We ran DFT-PBEsol on Zn$_{2}$GeAs$_{3}$ (No. 8) (remark: doubtful: it relaxed to a cell whose proportions differ from the given one's by over 8%) and found that its volume of the unit cell (Z = 2) is 265.3 Å³.
When rock-salt CaO is calculated with DFT-PBE, the volume of the unit cell (8 atoms) is 113.4 Å³ and the volume per atom is 14.17 Å³.
We ran DFT (r2SCAN) on V$_{3}$AlB$_{8}$ (No. 187) and found that its unit cell volume is 101.0 Å³ and its number of atoms in the cell is 12.
When Ba$_{2}$TiSTe$_{2}$Se (No. 71) is calculated with DFT-PBEsol, the volume of the conventional unit cell (Z = 2) is 409.3 Å³.
We ran DFT-PBEsol on HP3-SiS$_{2}$ and found that its cell volume V (12 atoms) is 260.3 Å³.
We ran DFT (r2SCAN) on BaCu$_{2}$Ga (No. 166) and found that its unit cell volume (hexagonal axes) is 269.6 Å³, its number of atoms in the cell is 12 and its volume per atom is 22.47 Å³.
We ran DFT-PBEsol on PdAl$_{2}$ (No. 225) and found that its cell volume (Z = 4) is 204.1 Å³.
When Lu$_{3}$In$_{3}$Se$_{2}$S$_{4}$ (No. 1) is calculated with DFT-PBEsol, the cell volume is 294.8 Å³ and the number of formula units Z is 1.
We ran DFT-PBEsol on Li$_{2}$YInO$_{4}$ (No. 119) and found that its unit cell volume is 185.0 Å³ and its number of atoms in the cell is 16.
We ran DFT (r2SCAN) on Cs$_{2}$AuSn (No. 121) and found that its unit cell volume is 1670 Å³ and its number of formula units Z is 8.
We ran DFT (r2SCAN) on AgIn$_{2}$S$_{3}$I (No. 8) and found that its volume of the conventional unit cell (Z = 2) is 398.0 Å³.
We ran PET-OMAD-S (machine-learned potential) on ZnO (No. 186) and found that its volume of the conventional unit cell (8 atoms) is 94.41 Å³ and its volume per atom is 11.80 Å³.
We ran MEAM (force field) on CrMn$_{2}$Co (No. 225) and found that its unit cell volume (Z = 4) is 189.0 Å³.
We ran DFT-PBEsol on Ag$_{2}$Al$_{2}$S$_{2}$TeSe (No. 1) and found that its unit cell volume is 188.5 Å³ and its number of formula units Z is 1.
We ran r2SCAN+U on BaFe(SO4)2 (P-1) and found that its conventional cell volume is 163.9 Å³ and its number of formula units Z is 1.
When TiWN (No. 65) is calculated with DFT-PBE, the unit cell volume (12 atoms) is 148.5 Å³.
When SnNb2O6 (C2/c) is calculated with DFT (r2SCAN), the unit-cell volume is 469.1 Å³, the number of formula units Z is 4 and the volume per atom is 13.03 Å³.
When Au$_{2}$GeCO (No. 38) is calculated with DFT-PBEsol, the unit cell volume is 285.3 Å³ and the number of formula units Z is 4.
We ran DFT (r2SCAN) on LuInO$_{3}$ (No. 148) and found that its unit cell volume (hexagonal axes, 30 atoms) is 395.7 Å³.
When SnTiN2 (Ima2) is calculated with DFT-PBEsol, the conventional cell volume (Z = 4) is 237.0 Å³ and the volume per atom is 14.81 Å³.
When Mg$_{2}$GeHfO$_{6}$ (No. 146) is calculated with SevenNet-0+D3(BJ) (machine-learned potential), the unit cell volume (hexagonal axes, Z = 3) is 319.8 Å³.
When Al3B2P3As2 (R3m) is calculated with DFT (LDA), the cell volume (hexagonal axes, Z = 3) is 521.3 Å³ and the volume per atom is 17.38 Å³.
When Sc$_{2}$AlSb (No. 63) is calculated with DFT (r2SCAN), the unit-cell volume is 378.3 Å³ and the number of formula units Z is 4.
We ran B3LYP on La$_{4}$Al$_{3}$GaO$_{12}$ (No. 2) and found that its unit cell volume is 228.0 Å³, its number of atoms in the cell is 20 and its volume per atom is 11.40 Å³.
When V$_{4}$GePN$_{2}$ (No. 187) is calculated with r2SCAN+rVV10, the cell volume (Z = 1) is 89.92 Å³.
We ran r2SCAN+rVV10 on Ba5In2Ga2Sn4Br2 (R-3m) and found that its volume of the conventional unit cell (hexagonal axes) is 1518 Å³ and its number of formula units Z is 3.
We ran r2SCAN+rVV10 on LiBi$_{3}$S$_{5}$ (No. 2) and found that its volume of the unit cell is 448.7 Å³ and its number of atoms in the cell is 18.
When HfMo$_{2}$VC$_{4}$ (No. 139) is calculated with DFT-PBEsol, the unit cell volume is 164.6 Å³ and the number of formula units Z is 2.
When CsMnPO$_{4}$ (No. 62) is calculated with PBE+U, the unit-cell volume (28 atoms) is 528.6 Å³.
When Ge$_{3}$Si$_{2}$C$_{3}$ (No. 42) is calculated with DFT-PBEsol, the volume of the unit cell (Z = 4) is 425.6 Å³ and the volume per atom is 13.30 Å³.
We ran HSEsol on PbIn$_{32}$Sn$_{8}$S$_{31}$ (No. 1) and found that its unit cell volume is 1898 Å³ and its number of atoms in the cell is 72.
We ran r2SCAN+rVV10 on Mn$_{2}$Ga$_{2}$Se$_{5}$ (No. 164) (remark: not the ground state) and found that its volume of the conventional unit cell is 207.2 Å³ and its number of atoms in the cell is 9.